Calculated properties

Calculations on distorted rutile molybdenum(IV) oxide with DFT (r2SCAN) yield a cell volume of 130.7 Å³ and a number of formula units Z of 4.
With DFT-PBEsol, we obtain for In11S16 (C2/m) a cell volume of 1265 Å³ and a number of formula units Z of 2.
With DFT (r2SCAN), we obtain for rhombohedral SbAlPAs (#160) a cell volume (hexagonal axes) of 644.3 Å³ and a number of formula units Z of 6.
With DFT-PBE, we obtain for Zr3Ti4N7 (R3m) a cell volume (hexagonal axes) of 449.3 Å³ and a number of formula units Z of 3.